DFT results

compound & space group & case & functional & remark & result \\
\hline
MnP-type GeNi & - & +2.4% shear strain between [100] and [001] & PBEsol+DMFT & - & maximum long-time d-shell magnetic moment in the paramagnetic phase 0.019 Bohr magnetons; largest instantaneous d-shell moment m_inst 0.986 Bohr magnetons; mass enhancement m*/m 1.157 \\
Ga₄RuSr & Pmma, No. 51 & - & r2SCAN meta-GGA & - & electric field gradient (EFG) V_zz at strontium nuclei -3.58 ×10²¹ V/m²; asymmetry parameter of the electric field gradient at Sr 0.94; absolute value of eQV_zz/h at the strontium nucleus 26.4 MHz; frequency of the uppermost Sr NQR line 4.07 MHz \\
Cl₆ISb & P1̄, No. 2 & - & r²SCAN+rVV10 & - & V/N 31.6 Å3/atom \\
AsCa₂LiO & P4/mmm, No. 123 & on the lattice of LiCa2PO & HSE06 hybrid DFT & - & calculated smallest direct gap 0.949 eV \\
SrNbO₃(010) (Pnma)/UO₃(100) (Pm3̄m) stack & - & - & r²SCAN+rVV10 & this method failed a lab check: work of separation & interface separation energy 2.23 J m⁻² \\
P21/m Nb2Se3(10-1) on Pbcn Rh2O3(001) & - & - & r²SCAN+rVV10 with HSE06 band edges & this method failed a lab check: a barrier's change between two metals on one substrate & n-type SBH 0.91 eV; p-type SBH 1.65 eV \\
Ba₅N₆Ti₂ & P1̄, No. 2 & - & HSE06+D3 & - & V/N 18.9 Å3/atom \\
Mn₅SiTi₆(001) slab & Pmmn, No. 59 & Mn-terminated, with Ti₂Si beneath & r2SCAN meta-GGA & - & vacuum work function 4.19 eV \\
PbAl2ZrO6 & R32 & - & PBE0-1/3 & - & calculated smallest direct gap 5.438 eV \\
Sn3HfS3Se5 & P3m1 & +2% biaxial strain in the (0001) plane & HSE06 hybrid DFT & - & optical absorption threshold at 10 per micron 2.299 eV; optical reflectivity at a wavelength of 589 nm 31.61 %; real refractive index (589 nm) 3.550; imaginary part of the refractive index at 589 nm 0.247; real refractive index (193 nm) 2.362; imaginary part of the refractive index at 193 nm 2.285 \\
CuZn₅Zr₆ & Immm, No. 71 & - & r2SCAN meta-GGA & - & real relative permittivity (n² − k²) at 633 nm 5.8; imaginary part of the dielectric function at 633 nm 26 \\
CrKO₄Rb & P2₁/m, No. 11 & - & r2SCAN meta-GGA & - & electron density-of-states effective mass 13 m0; electron effective density of states (Nc) at 300 K 1.2e+21 cm^-3; energy of the next conduction band above the lowest one 0.00 eV; effective hole mass 5.4 m0; density of states effective mass of holes 7.6 m0; effective density of states at the valence band edge at 300 K 5.2e+20 cm^-3 \\
R3m Sb2TeSe2(0001) on I-42d CuAlTe2(110) & - & - & r²SCAN+rVV10 with HSE06 band edges & - & conduction band lineup (Sb₂TeSe₂ measured from CuAlTe₂) -1.79 eV \\
Cs2K2ZnP2 & R-3m & - & HSE06 hybrid DFT & - & mass density 2.850 g/cm³; mean nearest-neighbour distance 2.888 Å; unit-cell parameter a 6.056 Å; cell length c 25.94 Å; mean first-shell distance at the P site 2.217 Å \\
Ir₂S₃ & Pbcn, No. 60 & vanadium at the Ir position & r²SCAN with HSE06 band edges & - & trap level E_t − E_v (1+/0) 0.04 eV; trap depth E_c − E_t (1+/0) 1.74 eV; trap level E_t − E_v (0/1-) 0.88 eV; trap depth E_c − E_t (0/1-) 0.90 eV \\
Ca2PtAlO6 & P21/c & at 300 K & r2SCAN meta-GGA & - & median free path of the heat carriers 52 nm; median speed of heat-carrying phonons 3.7 km s⁻¹; median τ_ph (heat carriers) 14 ps \\